First-principles data

| Crystal | Symmetry | Case | measured | Theory | Remark | Result |
|---|---|---|---|---|---|---|
| Ti₂Pd₃NiGe₃ | Amm2 | (001) biaxial strain, ε∥ = -2.25%, ε⊥ = 0 | - | PET-MAD-S 1.6 (machine-learned potential) | - | strain energy Es 17.05 meV/atom; mean in-plane stress (negative in compression) -8.505 GPa |
| ottemannite Sn2S3 | Pnma | - | - | r2SCAN+rVV10 | - | u_rms(Sn) along a at 298 K 0.117 Å; √⟨u_b²⟩ of Sn at 298 K 0.099 Å; r.m.s. amplitude of thermal vibration of Sn along the c-axis at T = 298 K 0.139 Å; u_rms(S) along a at 298 K 0.117 Å; √⟨u_b²⟩ of S at 298 K 0.098 Å; r.m.s. amplitude of thermal vibration of S along the c-axis at T = 298 K 0.110 Å |
| ScZrTi₂Bi₂ | I4mm | - | - | HSE06 | - | min. optical phonon freq. at Γ (imag. as negative) 73.76 1/cm |
| Cs₃Cr₂H₉ | P6₃/mmc | - | - | r2SCAN shifted to the HSE06 gap | - | refractive index n (λ → ∞) 1.69; high-frequency dielectric constant 2.85; real part of the complex refractive index at 589 nm 1.72; zero-frequency electronic birefringence Δn(0) 0.095; optical anisotropy Δn (589 nm) 0.112; reciprocal dispersive power 28 |
| LaSc₂Ru | P4/mmm | - | - | r2SCAN | - | bare Drude plasma energy 3.93 eV; minimum unscreened plasma energy over polarizations 2.93 eV; position of the lowest plasmon resonance 11.56 eV; plasmonic quality factor −ε1/ε2 at 633 nm 0.32; solar energy absorption of an opaque layer 41 %; daylight transmittance of a 10 nm film 25 % |
| BaSi7N10 | Pc | (010) surface, ending in N over Ba, 2 Si and 2 N | - | r2SCAN | - | out-of-plane displacement of outer nitrogen atoms (positive away from the slab centre) -0.01 Å |
| Ta₂Ru₅Rh | Amm2 | - | - | r2SCAN | - | calculated band-gap energy 0.00 eV |
| LuInF₄ | C2/c | - | - | PBEsol | - | min. optical phonon freq. at Γ (imag. as negative) 35.48 1/cm; average high-frequency dielectric constant 3.029; isotropically averaged refractive index n(λ → ∞) 1.740 |
| HfNbNi₁₄ | P4/mmm | - | - | r2SCAN | - | spontaneous magnetization 0.35 T; Fermi-level spin polarization -78 % |
| C₁₃H₁₅NO₄S | P2₁ | - | - | r2SCAN+rVV10 | - | energy offset between the first and second valence bands 0.00 eV |
| Ba₃Sc₄O₉ | R3̄ | - | - | r2SCAN | - | ε∞ (r2SCAN) 4.33 |
| R-3m GeSb2Te4(0001) on F-43m ZnTe(111)B | - | - | - | r2SCAN+rVV10 | - | W_sep 0.38 J/m²; shortest interfacial contact distance 2.69 Å; interface dipole -1.28 eV |
| Ti3MoC3 | Cmcm | - | - | r2SCAN | - | vF (rms) 3.64 10⁵ m/s; ωp,a 2.64 eV; b-axis plasma frequency 3.32 eV; unscreened plasma frequency along c 2.81 eV |
| KRb₂ScCl₆ | R3̄ | - | - | HSE06+BSE | - | binding energy Eb of the lowest-energy direct exciton 2.237 eV; lowest dipole-allowed exciton energy 3.941 eV; BSE refractive index at 589 nm 1.764 |
| Ba₂CoSi₂O₇ | P4̄2₁m | - | - | r2SCAN | - | crystal density 4.55 g/cm3; energy relative to the most stable decomposition products 6 meV/atom; cohesive energy 6.06 eV per atom |
| BaTi2F10 | C2/c | - | - | r2SCAN with HSE06 band edges | only lower bounds | depth of the n-type pinning level below EC 0.04 eV |
| cubic RuAl (110) on top of cubic spinel ZnAl₂S₄ (110) | - | - | - | r2SCAN+rVV10 | - | shortest interfacial contact distance 2.31 Å; interface dipole 0.44 eV |
| Ba₂CuAg | Pmc2₁ | - | - | r2SCAN | - | Drude plasma frequency 2.39 eV; r.m.s. Fermi speed 3.43 ×10⁵ m/s; figure of merit ρ0λ 31.6 ×10⁻¹⁶ Ω m²; minimum unscreened plasma frequency 2.16 eV; max. plasma freq. 2.64 eV; ρ × λ (best axis) 27.1 ×10⁻¹⁶ Ω m² |
| KCr(SeO₄)₂ | C2/m | - | - | r2SCAN + SOC | - | magnetocrystalline anisotropy K 0.027 MJ/m³; MAE 0.029 meV per magnetic atom |
| LaBi₄Fe₅O₁₅ | P1 | - | Bi0.8La0.2FeO3 (alloy): density 8.06 g/cm³ (ceramic, X-ray density, nominal composition, minor impurity phases present, X-ray diffraction) | r2SCAN+U | - | energy above the hull (EAH) 9 meV/atom; crystal density 7.98 g/cm3; E_form (SOC) -1.715 eV per atom |
| Li5Ge3Sb | Amm2 | wavelength: 633, thickness: 10 | - | PBEsol, for the best-conducting or the mean polarisation | - | energy of the lowest-lying plasmon mode for the most conducting or the mean polarization 14.09 eV |
| ordered BaTa₀.₅Nb₀.₅O₃ | Fm3̄m | - | - | r2SCAN | - | bare Drude plasma energy 4.26 eV; minimum unscreened plasma energy over polarizations 4.02 eV; position of the lowest plasmon resonance 2.10 eV; transparency window width above the plasmon energy 0.30 eV; plasmonic quality factor −ε1/ε2 at 633 nm 0.82; solar energy absorption of an opaque layer 44 % |
| half-Heusler DyNiSb | - | holes | - | r2SCAN + SOC | The undoped crystal's own electrons and holes change the coefficient by 10 μV/K or more up to 10¹⁹ per cm³ at 600 K and up to 10²⁰ at 900 K, and the second set's often at heavier doping and lower temperature too. Those values hang on the gap, and on giving electrons and holes the same relaxation time. In the DFT code and without spin-orbit coupling, HSE06 gives these bands a gap of 0.45 eV | thermoelectric power at 900 K and a carrier density of 1e+18 cm⁻³ 34 μV/K; thermoelectric power at 900 K and a carrier density of 1e+19 cm⁻³ 114 μV/K; thermoelectric power at 900 K and a carrier density of 1e+20 cm⁻³ 232 μV/K; thermoelectric power at 900 K and a carrier density of 1e+21 cm⁻³ 98 μV/K |
| Ca₂YTcO₆ | P2₁/c | - | - | r2SCAN | - | hole effective mass along the b axis 2.9 m₀; effective hole mass along a direction 9° from the a axis 4.5 m₀; hole effective mass at 9° from the c* axis 7.0 m₀ |